| Compound | Symmetry | experiment | Method | Remark | Bulk modulus [GPa] |
|---|---|---|---|---|---|
| ScHg2Sn | I4/mmm | - | r2SCAN+rVV10 | - | 75 |
| Ba2Eu3Si7 | P-62m, no. 189 | - | DFT-r2SCAN | - | 54 |
| CuFS | P-1, no. 2 | - | DFT-r2SCAN | - | 70 |
| IrMnNiV | Pmmm, no. 47 | - | DFT-PBEsol | doubtful | 242 |
| Sr3Ti2MoO9 | C2/m | - | r2SCAN+U | - | 184 |
| CuGePS | R3m, no. 160 | - | DFT-r2SCAN | - | 86 |
| Be4N2Se | Fd-3m, no. 227 | - | DFT-r2SCAN | - | 165 |
| Fe3Ge2Zr | P63/mmc, no. 194 | - | DFT-r2SCAN | - | 134 |
| AgAsTe2Tl2 | I-4m2, no. 119 | - | PET-MAD-S 1.6 (machine-learned potential) | - | 43 |
| B4CY2 | Immm, no. 71 | - | DFT-r2SCAN | - | 165 |
| WMoTeSe3 | P-6m2 | - | r2SCAN+rVV10 | - | 48 |
| Ga2HfMo5 | P-4m2, no. 115 | - | DFT-HSE06 | - | 221 |
| titanium dioxide (TiO2) | Fd-3m, no. 227 | TiO2 (tetragonal): bulk modulus = 206 GPa (polycrystal, 293 K, isotropic average from single-crystal data) | DFT-PBEsol | - | 96 |
| PtSbSr | P63/mmc, no. 194 | - | r2SCAN+rVV10 | - | 71 |
| B4Co4Ho | P42/nmc, no. 137 | - | DFT-r2SCAN | - | 239 |
| barium cuprate (BaCuO2) | P4/mmm, no. 123 | BaCuO2 (Im-3m): bulk modulus = 114 GPa | DFT-r2SCAN | - | 112 |